{"formula": "tetragonal SnSrO3", "sg": "I4/mcm", "xc": "r²SCAN", "mean Bader basin volume (Sr) [Å³]": 16.2, "mean Bader basin volume (Sn) [Å³]": 9.4, "mean Bader basin volume (O) [Å³]": 13.5}
{"formula": "La-Ni-Ag compound La3NiAg", "sg": "C2/m", "xc": "r²SCAN", "mean Bader basin volume (La) [Å³]": 29.6, "mean Bader basin volume (Ni) [Å³]": 21.2, "mean Bader basin volume (Ag) [Å³]": 32.5}
{"formula": "La-Y-Ag compound LaY3Ag4", "sg": "P4/mmm", "xc": "r²SCAN", "mean Bader basin volume (La) [Å³]": 25.1, "mean Bader basin volume (Y) [Å³]": 17.2, "mean Bader basin volume (Ag) [Å³]": 30.3}
{"formula": "Y-Au-Zn compound Y5Au4Zn", "sg": "P4/mmm", "xc": "r²SCAN", "mean Bader basin volume (Y) [Å³]": 16.0, "mean Bader basin volume (Au) [Å³]": 30.7, "mean Bader basin volume (Zn) [Å³]": 26.7}
{"formula": "Cr-Co-Ir compound Cr2Co3Ir3", "sg": "P-6m2", "xc": "r²SCAN", "mean Bader basin volume (Cr) [Å³]": 9.6, "mean Bader basin volume (Co) [Å³]": 11.2, "mean Bader basin volume (Ir) [Å³]": 16.6}
{"formula": "SrCuAlTe3 (strontium copper aluminum telluride)", "sg": "P2_1/m", "xc": "r2SCAN+rVV10", "mean Bader basin volume (Sr) [Å³]": 20.2, "mean Bader basin volume (Cu) [Å³]": 14.6, "mean Bader basin volume (Al) [Å³]": 7.8, "mean Bader basin volume (Te) [Å³]": 40.5}
{"formula": "NaTlHfCl6 (sodium thallium hafnium chloride)", "sg": "P-31c", "xc": "r2SCAN+rVV10", "mean Bader basin volume (Na) [Å³]": 9.1, "mean Bader basin volume (Tl) [Å³]": 32.5, "mean Bader basin volume (Hf) [Å³]": 11.5, "mean Bader basin volume (Cl) [Å³]": 34.1}
{"formula": "BiSc6As3P2", "sg": "C2/m", "xc": "r²SCAN", "mean Bader basin volume (Sc) [Å³]": 11.2, "mean Bader basin volume (Bi) [Å³]": 35.0, "mean Bader basin volume (As) [Å³]": 30.4, "mean Bader basin volume (P) [Å³]": 29.2}